[r2SCAN+rVV10] Al₅AuTe₈ [P4̄2m]: vib. entropy (50 K) = 104 J/(mol K), vib. entropy (100 K) = 232 J/(mol K), vib. entropy (200 K) = 419 J/(mol K), vib. entropy (298 K) = 545 J/(mol K), vib. entropy (600 K) = 780 J/(mol K), vib. entropy (1000 K) = 956 J/(mol K)
[PBEsol+DMFT] Ti₂Ta₂CN₃ [Pm], constrained to the Ta₂W₂CN₃ lattice: γ = 17.664 mJ/(mol K²)
[r²SCAN] NiTi₃Si₃ [C2/m]: energy above the convex hull = 28 meV/atom, E_coh = 5.47 eV per atom, density of states at the Fermi energy = 0.58 per eV per atom, γ_bare = 9.52 mJ/(mol K²), ρ_calc = 4.81 g cm⁻³
[r²SCAN] Ga2Al2N3As [Cmm2]: lowest optical phonon frequency at Γ (imaginary shown as negative) = 134.5 1/cm, average linear thermal expansion coefficient at room temperature = 4.946 ppm/°C, heat-capacity-weighted average of the mode Grüneisen parameters at room temperature = 0.942, C_p at room temperature = 151.92 J/(mol K), entropy at 298.15 K = 144.32 J/(mol K)